HSE12 run on ordered Hg₀.₂₅Cd₀.₇₅S₀.₂₅Te₀.₇₅ (P3m1) finished: electron effective mass m* = 0.10 m_0
r²SCAN run on AgSbOS (Pbcm) finished: energy above hull (E_hull) = 47 meV/atom, atomisation energy per atom = 3.47 eV per atom, mass per unit volume = 6.07 g/cm^3, formation energy E_f calculated with spin–orbit coupling (SOC) = -0.656 eV per atom